First-principles data

La4Pt2Bi [Cmcm, orthorhombic] by r2SCAN -> cell volume 902.4 Å³, number of formula units Z 4
LuNiGa2 [Cmcm, orthorhombic] by PBEsol -> cell volume 255.2 Å³, number of atoms in the cell 16, volume per atom 15.95 Å³
ZrVCr4 [F-43m, cubic] by LDA -> cell volume 312.2 Å³, number of atoms in the cell 24
L12 Ni3Sn [Pm-3m] by PET-OMat-S (machine-learned potential) -> cell volume (4 atoms) 51.61 Å³, volume per atom 12.90 Å³
ZnGaAsS [R3m, rhombohedral] by PBEsol -> cell volume (hexagonal axes) 252.3 Å³, number of atoms in the cell 12, volume per atom 21.02 Å³
BeTe [R-3m] by r2SCAN+rVV10 -> cell volume (hexagonal axes, Z = 6) 306.0 Å³
In2Al2N3As [Pmm2, orthorhombic] by HSE06 -> cell volume 122.1 Å³, number of formula units Z 1
CaPdO3 [Cmcm, orthorhombic] by r2SCAN -> cell volume 225.5 Å³, number of formula units Z 4, volume per atom 11.27 Å³
ScWB4 [Cmmm, orthorhombic] by r2SCAN -> cell volume 237.6 Å³, number of formula units Z 4
Fe2CoPd [P4/mmm, tetragonal] by r2SCAN (remark: doubtful: it relaxed to a cell whose proportions differ from the given one's by over 8%) -> cell volume (4 atoms) 51.00 Å³
rutile-type MnF2 by MACE-MPA-0 (machine-learned potential) -> cell volume 83.63 Å³, number of atoms in the cell 6, volume per atom 13.94 Å³
BaPt2CuAu2 [Cccm, orthorhombic] by r2SCAN -> cell volume (Z = 4) 478.5 Å³
Al6NP4As [P3m1, trigonal] by MS1 -> cell volume (Z = 1) 231.7 Å³, volume per atom 19.31 Å³
Ba3Sr3SnGeO2 [R-3m, rhombohedral] by PBEsol -> cell volume (hexagonal axes, 30 atoms) 853.1 Å³
Mn2AgAl3 [P4/mmm, tetragonal] by WC -> cell volume 82.91 Å³, number of formula units Z 1
LaInAl [P63/mmc, hexagonal] by PET-OMat-S (machine-learned potential) -> cell volume 157.7 Å³, number of atoms in the cell 6